Calculated properties

We ran r2SCAN on TlMgF3 (space group Fd-3m) and found that its net moment per formula unit is 0.00 μB.
We ran r2SCAN on Ag13Zn2 (space group P-1) and found that its net magnetic moment is 0.00 μB/formula unit.
We ran r2SCAN on BiGa2IrO8 (space group Cmmm) and found that its total magnetic moment is 0.00 μB per formula unit.
We ran r2SCAN on Sc6Pd16Sn7 (space group Fm-3m) and found that its total spin moment per formula unit is 0.00 μB.